Ni2AgCuIn8 (P422) | DFT (r2SCAN) | cell volume (12 atoms): 235.5 Å³
Ba4Al6O13 (I-43m) | DFT (r2SCAN) | cell volume V (Z = 2): 808.7 Å³
NaGe3P3 (Pmc21) | DFT (r2SCAN) | unit cell volume: 318.4 Å³ | number of atoms in the cell: 14
Y4CuS3 (R-3m) | DFT (r2SCAN) | cell volume V (hexagonal axes, Z = 3): 520.6 Å³
Li9ZnFe10Se12S8 (I-4) | r2SCAN+U+rVV10 | volume of the conventional unit cell (80 atoms): 1733 Å³
Sn3SiO8 (Cmmm) | rigid-ion Morse (force field) | unit cell volume: 263.7 Å³ | number of formula units Z: 2
LiCdInTe2Se (P1) | hybrid DFT (HSE06) | volume of the unit cell: 188.8 Å³ | number of formula units Z: 1
defect chalcopyrite ZnGa2Se4 | hybrid DFT (HSE06) | unit-cell volume: 343.1 Å³ | number of atoms in the cell: 14
Zn3SiS2F6 (P-3m1) | SCAN+rVV10 | unit cell volume (Z = 1): 184.8 Å³
MgZn2Be3Te6 (Pna21) | r2SCAN+rVV10 | unit cell volume: 1241 Å³ | number of formula units Z: 4
SnMoO5 (Amm2) | DFT (PBEsol) | volume of the conventional unit cell: 194.8 Å³ | number of formula units Z: 2
Pd2PtZn4 (Cmmm) | DFT (r2SCAN) | unit cell volume: 213.9 Å³ | number of atoms in the cell: 14 | volume per atom: 15.28 Å³
HfSi2N4 (Cc) | DFT (PBEsol) | cell volume (Z = 4): 296.4 Å³
KNaCd2As2 (P4mm) | HISS+SOC | unit-cell volume (6 atoms): 155.4 Å³
Sr7ClF13 (P-6) | DFT (r2SCAN) | volume of the conventional unit cell: 328.4 Å³ | number of formula units Z: 1
Ba4SrFeSb2O12 (I4/mmm) | r2SCAN+U | unit-cell volume: 584.0 Å³ | number of atoms in the cell: 40
Sc2N (I41/amd) | DFT (r2SCAN) | cell volume (12 atoms): 191.7 Å³ | volume per atom: 15.97 Å³
EuCuScSeS2 (Cmcm) | DFT (r2SCAN) | cell volume V (Z = 4): 498.7 Å³
Pb3Sn2S2Se3 (R3m) | rMS-RPBEl | volume of the conventional unit cell (hexagonal axes): 833.3 Å³ | number of formula units Z: 3
antiperovskite Sc3InN (Pm-3m) | mBEEF | unit-cell volume (5 atoms): 89.64 Å³ | volume per atom: 17.93 Å³
KNa4Cl5 (R-3m) | DFT (PBEsol) | volume of the unit cell (hexagonal axes): 705.3 Å³ | number of atoms in the cell: 30 | volume per atom: 23.51 Å³
Cs2Ti3O7 (P21/c) | r2SCAN+rVV10 | cell volume V: 964.8 Å³ | number of formula units Z: 4 | volume per atom: 20.10 Å³
HgMg3S2Se2 (Cmm2) | PET-OMat-S (machine-learned potential) | unit cell volume (16 atoms): 413.8 Å³
MnN2O6 (Pa-3) | DFT (PBEsol) | unit cell volume (Z = 4): 446.6 Å³ | volume per atom: 12.41 Å³